DFT results

Ta2MoCO2 (Pm) by PBEsol+DMFT → Sommerfeld constant 9.090 mJ/(mol K²)
Rh6CrReAs8 (rhodium chromium rhenium arsenide) (Cm) by PBEsol+DMFT → Sommerfeld constant 41.47 mJ/(mol K²)
Ba2TiRuO6 (barium titanium ruthenium oxide) (P4/mmm), P4/mmm ordering, 33% unlike pairs by PBEsol+DMFT → Sommerfeld constant 21.92 mJ/(mol K²)
NbVMo4 (Cmmm) by PBEsol+DMFT → Sommerfeld constant 7.746 mJ/(mol K²)
intermetallic BaRh2In(10-10) slab (P6_3/mmc), 8.0 Å thick film by PBEsol+DMFT → Sommerfeld constant 16.752 mJ/(mol K²)
Hf4PdAg (Cmmm) by PBEsol+DMFT → Sommerfeld constant 5.772 mJ/(mol K²)
intermetallic Co4PdRu3 (P-6m2) by PBEsol+DMFT (remark: not the ground state) → Sommerfeld constant 67.920 mJ/(mol K²)
VTaGe2Si2 (Amm2) by PBEsol+DMFT → Sommerfeld constant 5.952 mJ/(mol K²)
ZrNb4Mn5 (P4/mmm) by PBEsol+DMFT → Sommerfeld constant 16.46 mJ/(mol K²)
intermetallic TiAl12 (Im-3) by PBEsol+DMFT → Sommerfeld constant 19.27 mJ/(mol K²)
intermetallic CrCo8 (I4/mmm), +1.6% [100] uniaxial strain by PBEsol+DMFT → Sommerfeld constant 72.432 mJ/(mol K²)
intermetallic VPd7 (Fm-3m) by PBEsol+DMFT → Sommerfeld constant 31.744 mJ/(mol K²)
BaCrNiAs2 (barium chromium nickel arsenide) (I-4m2), P = 8 GPa by PBEsol+DMFT → Sommerfeld constant 28.965 mJ/(mol K²)
HfZrCo4 (F-43m) by PBEsol+DMFT → Sommerfeld constant 27.582 mJ/(mol K²)
intermetallic Ta2V (P4/mmm) by PBEsol+DMFT → Sommerfeld constant 13.638 mJ/(mol K²)
Ti2Ta5Mo (I4/mmm) by PBEsol+DMFT → Sommerfeld constant 32.496 mJ/(mol K²)
W2IrNi (Pmm2) by PBEsol+DMFT → Sommerfeld constant 6.532 mJ/(mol K²)
intermetallic Ti3Pd (Pm-3n) by PBEsol+DMFT → Sommerfeld constant 20.744 mJ/(mol K²)
Mn5C3 (manganese carbide) (I4/mcm), lattice fixed to that of Mn5B3 by PBEsol+DMFT → Sommerfeld constant 82.64 mJ/(mol K²)
intermetallic FeCo8 (I4/mmm) by PBEsol+DMFT → Sommerfeld constant 106.65 mJ/(mol K²)
TaPdSi (tantalum palladium silicide) (Pnma) by PBEsol+DMFT → Sommerfeld constant 3.837 mJ/(mol K²)
TaTi2C (tantalum titanium carbide) (Cmmm) by PBEsol+DMFT → Sommerfeld constant 8.760 mJ/(mol K²)
intermetallic Co2Pd3(10-11) slab (R-3m), 4.6 Å thick film by PBEsol+DMFT → Sommerfeld constant 136.05 mJ/(mol K²)
intermetallic TiTa2W4(0 0 1) slab (C2/m), 7.1 Å thick film by PBEsol+DMFT → Sommerfeld constant 16.681 mJ/(mol K²)